* monoclinic Ga3AlSeTe2S3 (Cm): r²SCAN energy of mixing ΔE_mix (reference states: Ga3AlSeTe5 and Ga3AlSeS5, both in space group Cm) 47.27 meV/atom